{"formula": "Sr6YCr(BO3)6", "sg": "R-3", "case": "at 300 K", "xc": "r²SCAN+U", "lattice thermal conductivity κ_L of an individual 100 nm crystallite along the a axis [W m-1 K-1]": 1.7, "lattice thermal conductivity κ_L of an individual 100 nm crystallite along the b axis [W m-1 K-1]": 1.7, "c-axis κ_ph within one 100 nm crystallite [W m-1 K-1]": 2.0}